First-principles data

r2SCAN predicts that Ba3Pt3Zn (Cmcm, #63) has an unscreened Drude plasma energy of 2.64 eV, a lowest principal unscreened plasma frequency of 1.92 eV, a lowest plasmon frequency of 10.17 eV, a solar absorptance of an opaque sample of 51 %, a T_lum (film thickness 10 nm) of 36 % and a hyperbolic window width of 0.00 eV.
r²SCAN+rVV10 predicts that FrAuBr2Cl (I4/mmm, #139) has a me* in the ab plane of 0.12 m_e.
r2SCAN gives ZnV2Te2O10 (P-1, #2) a closest V–O contact distance of 1.64 Å, a closest Te–O contact distance of 1.90 Å and a closest Zn–O contact distance of 2.02 Å.
r2SCAN predicts that YMgIn (P-62m, #189) has a ħω_p of 1.7 eV, a square root of the mean-square Fermi velocity of 0.47 ×10⁶ m/s, an electronic density of states N(EF) for both spin directions of 0.13 per eV per atom, an electron-phonon interaction constant λel-ph of 0.08, a transport electron-phonon coupling constant of 0.09 and a median phonon energy weighted by α_tr²F(ω)/ω of 16 meV.
r2SCAN predicts that RbNa2Au3P2 (R-3m, #166) has a calculated smallest direct gap of 0.85 eV and a calculated fundamental gap including spin–orbit effects of 0.47 eV.
r2SCAN predicts that Sc3Ni2Ru (P4/mmm, #123) has a Sc 3d PDOS at EF (states/eV/Sc atom) of 0.48, a Ni 3d PDOS at EF (states/eV/Ni atom) of 0.47 and a Ru 4d PDOS at EF (states/eV/Ru atom) of 0.31.
HISS predicts that Rb2CdSnTe4(100) (I-42m, #121) (4.4 Å film) has a calculated E_gap of 2.62 eV.
SCAN predicts that VTaMnGe (F-43m, #216) (on the lattice of VCrMnGe) (remark: doubtful: the cells may be in different spin or electronic states, so their differences needn't come from the stated change) has a density of states within about 0.2 eV of the Fermi energy of 0.749 states/eV per atom and an average Fermi velocity of 2.471 10⁵ m/s.
r²SCAN+U predicts that K2PuBr5 (Pnma, #62) has a potassium electric field gradient (Vzz) of 0.73 ×10²¹ V/m², an EFG asymmetry parameter η at the K site of 0.95, a size of the K NMR quadrupolar coupling CQ of 1.07 MHz and a maximum potassium nuclear quadrupole resonance (NQR) frequency of 0.607 MHz.
HSE06 predicts that N on O's site in Bi2Ti4O11 (C2/c) (site 8f at 0.18 0.26 0.72) has a (3+/2+) CTL above the VBM of 1.41 eV and a (3+/2+) CTL below the CBM of 2.18 eV.
HSE06 + SOC gives p-type transport in NaCdAs (Pnma, #62) a maximum S²σ/τ at 600 K for abs(S) ≥ 100 μV/K of 18 ×10¹⁰ W/(m K² s).
HSE06 predicts that Rb2AgRhH6 (P-3m1) has a cell parameter a of 6.031 Å, a unit-cell parameter c of 5.343 Å, a mass per unit volume of 3.826 g/cm³ and an average distance from each atom to its closest neighbor of 1.985 Å.
MACE-MPA-0 (machine-learned potential) predicts that CaIrSn (P-62m) has a B0 of 81 GPa.
r2SCAN gives CaP (P-62m) (at 300 K) a median phonon mean free path for heat conduction of 27 nm, a median group velocity of heat-carrying phonons of 3.5 km s⁻¹ and a median phonon lifetime (heat-carrying modes) of 7.9 ps.
r²SCAN+rVV10 predicts that Sr2CaP4 (Fdd2, #43) has an RMS atomic displacement (Sr, a axis, 298 K) of 0.094 Å, a √⟨u_b²⟩ of Sr at 298 K of 0.091 Å, a root-mean-square displacement of strontium along the c axis at 298 K of 0.100 Å, an RMS atomic displacement (Ca, a axis, 298 K) of 0.110 Å, a √⟨u_b²⟩ of Ca at 298 K of 0.147 Å and a root-mean-square displacement of calcium along the c axis at 298 K of 0.088 Å.
r2SCAN gives TaRuRhIn (F-43m, #216) a calculated fundamental gap including spin–orbit effects of 0.00 eV.
r2SCAN gives CeRu2P2 (I4/mmm) a real relative permittivity (n² − k²) at 633 nm of 4.8 and an ε″(633 nm) of 20.
r2SCAN gives PrPdSn (Pnma, #62) a Fermi-level density of states g(EF) in the presence of SOC of 0.66 per eV per atom.
revTPSS predicts that SnIn4Te7 (P-3m1, #164) has a density of states within about 0.4 eV of the Fermi energy of 0.345 states/eV per atom.
r2SCAN gives La6N5S (C2/m, #12) a formation energy from the elements of -1.66 eV/atom.
r²SCAN+rVV10 predicts that C16H24Cl4N2Pd (C2, #5) has an energy spacing of the two uppermost valence bands of 0.00 eV.
r2SCAN gives TiNiRhPt (Pmmm, #47) a plasma frequency ωp of 4.00 eV, an rms electron group velocity at EF of 4.83 ×10⁵ m/s, an electrical resistivity times electron MFP of 16.0 ×10⁻¹⁶ Ω m², a ħω_p,min of 3.41 eV, a plasma frequency along the direction where it is highest of 4.42 eV and a product of resistivity and electron mean free path along the most favourable axis of 13.3 ×10⁻¹⁶ Ω m².
r2SCAN gives AgCuHgGeS4 (I-4, #82) an E_above_hull of 6 meV atom⁻¹, a cohesive energy Ec of 3.20 eV/atom, a mass per unit volume of 5.55 g/cm³ and a formation energy with SOC of -0.334 eV/atom.
v2-sregTM gives HfZr2N(010) (Immm, #71) (6.6 Å film) a density of states within about 0.2 eV of the Fermi energy of 0.767 states/eV per atom.